{"compound": "zinc-blende BeTe (110) with a trigonal CaMg₂As₂ (10-11) overlayer", "method": "r2SCAN+rVV10", "work of separation per unit area [J/m2]": 0.28, "shortest film–substrate distance [angstrom]": 2.32, "interface dipole [eV]": -0.41}
{"compound": "FeSn2", "space_group": "Fmmm", "system": "Pb substituting for Fe, 1 in 12", "method": "r2SCAN", "mean density of states in a window of roughly ±0.4 eV centred on EF [states/eV per atom]": 0.492, "near-EF spin polarization [%]": -2.50, "net spin magnetic moment per cell [μB]": 2.413, "largest single-site spin moment (m_max) [μB]": 2.747}
{"compound": "Zr(SeO₃)₂", "space_group": "P2₁/c, #14", "method": "r2SCAN", "incompressibility [GPa]": 40}
{"compound": "CaMg2AsP", "space_group": "P3m1", "system": "at 600 K", "method": "r2SCAN", "median mean free path of heat-carrying phonons [nm]": 13, "median group speed of heat-conducting phonon modes [km/s]": 3.1, "κ-weighted median phonon relaxation time [ps]": 3.8}